nickel germanate (Imma)
functional: r²SCAN+U
cell volume V (56 atoms): 568.4 Å³

omega-tantalum (P6/mmm)
functional: DFT-PBEsol
unit cell volume (3 atoms): 53.85 Å³

BiHg3 (Fm-3m)
functional: DFT-PBE
unit cell volume (16 atoms): 442.8 Å³

KNaAsH (P3m1)
functional: r²SCAN+D3(BJ)-ATM
unit cell volume (Z = 1): 95.90 Å³
volume per atom: 23.97 Å³

GaMn2 (I4/mmm)
functional: DFT (r2SCAN)
cell volume: 87.06 Å³
number of formula units Z: 2
volume per atom: 14.51 Å³

W2V5Ti (I4/mmm)
functional: DFT (r2SCAN)
conventional cell volume (Z = 2): 229.8 Å³

ZnBa3S4 (R-3c)
functional: DFT-PBEsol
cell volume (hexagonal axes, 48 atoms): 1343 Å³

CuAgLaY (F-43m)
functional: DFT-PBEsol
unit cell volume: 374.7 Å³
number of atoms in the cell: 16
volume per atom: 23.42 Å³

Zn4C (Pm-3m)
functional: DFT (r2SCAN)
unit cell volume (Z = 1): 70.78 Å³

ReK2Cl4F2 (I4/mmm)
functional: DFT (r2SCAN)
conventional cell volume: 428.6 Å³
number of atoms in the cell: 18

Cs2HfBr5I (I4mm)
functional: hybrid DFT (HSE06)
conventional cell volume (Z = 2): 720.5 Å³
volume per atom: 40.03 Å³

Bi3O (P63/mcm)
functional: TM
cell volume: 185.1 Å³
number of atoms in the cell: 8